Simulation summary

MnSe (P6$_{3}$/mmc) | PBEsol | unit cell volume: 70.67 Å³ | number of atoms in the cell: 4
TiZr2S3Se3 (P3m1) | rVV10 | unit cell volume: 210.9 Å³ | number of atoms in the cell: 9 | volume per atom: 23.43 Å³
LaYCu$_{2}$Ga$_{2}$ (P$\bar{3}$m1) | PET-MAD-S 1.6 (machine-learned potential) | unit cell volume: 124.2 Å³ | number of atoms in the cell: 6
Cd$_{3}$I$_{5}$ (P$\bar{3}$m1) | r²SCAN+rVV10 | unit cell volume: 578.4 Å³ | number of formula units Z: 2